DFT results

We ran r2SCAN+rVV10 on Rb3NbBr6 in P21/c and found that its magnetic moment per atom is 0.00 μB/atom.
We ran r2SCAN+U on Rb3Zn2MnF9 in P-3m1 and found that its magnetic moment per atom is 0.00 μB/atom.
We ran r2SCAN on CrTi3Te6 in R-3 and found that its magnetic moment per atom is 0.60 μB/atom.
When quadruple perovskite YMn3Al4O12 is calculated with DD-RSH-CAM (remark: not the ground state), the magnetic moment per atom is 0.60 μB/atom.
When Fe2CrSe4 in Cm is calculated with r2SCAN, the magnetic moment per atom is 0.00 μB/atom.
We ran r2SCAN on CrMn2Pt in Fm-3m (on the lattice of CrMn2Co) (remark: doubtful) and found that its magnetic moment per atom is 1.45 μB/atom.
We ran r2SCAN on Hf2TaRe3 in P4_332 and found that its magnetic moment per atom is 0.00 μB/atom.
We ran r2SCAN on rock-salt SnAs in Fm-3m and found that its magnetic moment per atom is 0.00 μB/atom.